Computed values

tetragonal Sc2LiGa2 in No. 127; GAM (remark: doubtful: it relaxed to a cell whose proportions differ from the given one's by over 8%); unit-cell volume: 194.7 Å³; number of atoms in the cell: 10
tetragonal Mn2FeNi in No. 123; PBE+rVV10L; unit cell volume (8 atoms): 93.27 Å³
cubic Ni7Co2O9 in No. 225; r2SCAN; cell volume: 1970 Å³; number of atoms in the cell: 216
Zr2RuN3 in P-3m1; PET-OMat-S (machine-learned potential); unit-cell volume (6 atoms): 67.15 Å³; volume per atom: 11.19 Å³
tetragonal ZrPd2 in No. 139; LDA; conventional cell volume (Z = 2): 97.87 Å³; volume per atom: 16.31 Å³
FeZrF6 in Fm-3m; r2SCAN; volume of the unit cell: 538.6 Å³; number of formula units Z: 4
hexagonal Hf6NiSe2 in No. 189; r2SCAN; volume of the unit cell (Z = 1): 168.1 Å³
trigonal Cd5HgS5Se in No. 156; LDA; volume of the unit cell: 296.5 Å³; number of formula units Z: 1; volume per atom: 24.71 Å³
hexagonal copper aluminum diselenide in No. 194; r2SCAN; unit cell volume: 175.7 Å³; number of atoms in the cell: 8
wurtzite magnesium oxide in No. 186; PET-OMAD-S (machine-learned potential); unit-cell volume (Z = 2): 47.59 Å³
monoclinic La2NiO5 in No. 8; r²SCAN+U; volume of the conventional unit cell (160 atoms): 2078 Å³
Mo2VSe6 in Cm; rVV10; unit cell volume (Z = 2): 377.8 Å³
hexagonal Y6Ni3PtAg6 in No. 174; PBEsol; unit-cell volume: 319.8 Å³; number of atoms in the cell: 16; volume per atom: 19.99 Å³
monoclinic TiVO4 in No. 4; r²SCAN+U; volume of the conventional unit cell (Z = 2): 120.7 Å³
B3 beryllium selenide; PBE; unit cell volume: 138.8 Å³; number of formula units Z: 4
Bi6Se4S2Te3 in C2/m; rev-vdW-DF2; volume of the conventional unit cell (30 atoms): 907.9 Å³
monoclinic Ba2La2SiGe3 in No. 8; r2SCAN; cell volume: 479.9 Å³; number of formula units Z: 2
CuMg3Ni3O8 in P-1; r2SCAN; unit cell volume: 143.4 Å³; number of formula units Z: 1
orthorhombic TiNb2V2O6 in No. 63; r²SCAN+U; cell volume: 474.3 Å³; number of formula units Z: 4; volume per atom: 10.78 Å³
Ta6Nb5Rh in Immm; r2SCAN; volume of the unit cell (24 atoms): 421.4 Å³
tetragonal PtCdSeTe in No. 123; PET-OMAD-S (machine-learned potential); unit cell volume (Z = 1): 86.71 Å³
VCu3 in Pm-3m; SCAN; unit cell volume: 49.86 Å³; number of formula units Z: 1
monoclinic Nb6CN5 in No. 10; PET-MAD-S 1.6 (machine-learned potential); volume of the conventional unit cell (Z = 1): 131.5 Å³
rhombohedral Ca10As5ClBr4 in No. 166; PET-OMat-S (machine-learned potential); conventional cell volume (hexagonal axes): 1716 Å³; number of formula units Z: 3
K2NiF4-type dicalcium silicate in No. 139; optB86b-vdW; volume of the unit cell: 149.5 Å³; number of atoms in the cell: 14
tetragonal RaSrSb in No. 139; r²SCAN+rVV10; unit cell volume (Z = 4): 506.4 Å³; volume per atom: 42.20 Å³
triclinic Cs4NiO5 in No. 2; r²SCAN+U; unit cell volume: 489.2 Å³; number of atoms in the cell: 20
monoclinic Bi2InTe3SeCl in No. 8; PBEsol; cell volume V: 483.8 Å³; number of atoms in the cell: 16
rhombohedral HfCuNi3Zn in No. 160; HSE03+SOC; unit-cell volume (hexagonal axes, Z = 3): 231.8 Å³
Nb2CIn MAX phase; PBEsol; unit-cell volume (8 atoms): 123.3 Å³
trigonal Rb3LiZn2F9 in No. 164; r2SCAN; cell volume V: 204.3 Å³; number of atoms in the cell: 15; volume per atom: 13.62 Å³
cubic Nb3Sb in No. 223; PET-OMAD-S (machine-learned potential); volume of the conventional unit cell (Z = 2): 143.8 Å³; volume per atom: 17.98 Å³